TiSTe (Aem2) / r²SCAN+rVV10 / calculated density: 4.749 g/cc / average distance from each atom to its closest neighbor: 2.529 Å / lattice parameter along the a axis: 12.97 Å / b-axis length: 3.602 Å / cell length c: 6.215 Å / average Ti-site bond length (3 nearest neighbors): 2.402 Å
wolframite-type ferric niobate, 600 K / r²SCAN+U / intragrain lattice thermal conductivity along a for a grain size of 100 nm: 3.7 W/mK / b-axis lattice thermal conductivity of a single 100 nm grain: 2.5 W/mK / lattice thermal conductivity along the c axis within a single 100 nm grain: 4.3 W/mK